At the r²SCAN level, La3Mg (Pm-3m) shows an interband ε2 averaged over 800–2500 nm of 42.
According to r²SCAN, tetragonal ScMg3Au12 (#123) has an interband ε2 averaged over 800–2500 nm of 36.
At the r²SCAN level, orthorhombic Zr2CuSi4 (#63) shows an interband ε2 averaged over 800–2500 nm of 33.
At the r²SCAN level, monoclinic Sc5TiP6 (#12) shows an interband ε2 averaged over 800–2500 nm of 10.
According to r²SCAN, hexagonal Nb2IrGa3 (#194) has an interband ε2 averaged over 800–2500 nm of 41.
At the r²SCAN level, tetragonal Zr2MoB2 (#127) shows an interband ε2 averaged over 800–2500 nm of 36.
According to r²SCAN, Ta2CrFe (Cmcm) has an interband ε2 averaged over 800–2500 nm of 53.
According to r²SCAN, orthorhombic Hf3NiIr2GaAl2 (#38) has an interband ε2 averaged over 800–2500 nm of 28.
At the r²SCAN level, monoclinic CoSe5 (#10) shows an interband ε2 averaged over 800–2500 nm of 17.
According to r²SCAN, tetragonal La2MgSn9 (#123) has an interband ε2 averaged over 800–2500 nm of 80.
At the r²SCAN level, tetragonal La2Pt4AlSn3 (#115) shows an interband ε2 averaged over 800–2500 nm of 31.
According to r²SCAN, CaPtAl4Ge2 (R-3m) has an interband ε2 averaged over 800–2500 nm of 14.
According to r²SCAN, TbNiBC (P4/nmm) has an interband ε2 averaged over 800–2500 nm of 21.
At the r²SCAN level, monoclinic Ti4IrS8 (#12) shows an interband ε2 averaged over 800–2500 nm of 17.
According to r²SCAN, LaRh2Bi3 (Pmc21) has an interband ε2 averaged over 800–2500 nm of 41.
At the r2SCAN+rVV10 level, AuSnTe4 (P2/m) shows an interband ε2 averaged over 800–2500 nm of 18.